With r²SCAN, we obtain for monoclinic La$_2$Zn$_2$SiGe (C2/m) a unit cell volume of 547.9 Å³ and a number of formula units Z of 4.
Calculations on anticotunnite dicesium sulfide with r2SCAN+rVV10 yield a unit cell volume (12 atoms) of 467.8 Å³.
With r²SCAN, we obtain for delta-Pd$_2$Al$_3$ (P-3m1) a unit cell volume of 79.47 Å³, a number of formula units Z of 1 and a volume per atom of 15.89 Å³.
Calculations on hexagonal LaPd$_2$Ag$_3$ (P6/mmm) with r2SCAN+rVV10 yield a unit cell volume of 117.2 Å³ and a number of formula units Z of 1.
Calculations on anti-K2NiF4-type Ca$_4$As$_2$O with GGA-PBEsol yield a unit cell volume (14 atoms) of 309.1 Å³.
With r²SCAN, we obtain for cubic RbEuNb$_2$O$_6$ (Fm-3m) a unit cell volume (40 atoms) of 524.8 Å³.
Calculations on PbS2 (P-3m1) with r2SCAN+rVV10 yield a unit cell volume of 72.84 Å³ and a number of atoms in the cell of 3.
With r2SCAN+rVV10, we obtain for tetragonal KTlHg$_2$Te$_4$ (I-42m) a unit cell volume (16 atoms) of 566.2 Å³.
With r²SCAN, we obtain for tetragonal Y$_5$CoSe$_4$ (I4/m) a unit cell volume (Z = 2) of 485.0 Å³.
With r2SCAN+D3(BJ), we obtain for trigonal HfZrMoS$_6$ (P-31c) (remark: doubtful: the cells may be in different spin or electronic states, so their differences needn't come from the stated change) a unit cell volume of 378.7 Å³ and a number of atoms in the cell of 18.
Calculations on rhombohedral SiPH$_6$F (R3m) with HSE06+D3 yield a unit cell volume (hexagonal axes) of 385.7 Å³, a number of formula units Z of 3 and a volume per atom of 14.29 Å³.
With r2SCAN+U, we obtain for monoclinic CaCu$_2$MnO$_6$ (C2/m) a unit cell volume (20 atoms) of 236.8 Å³.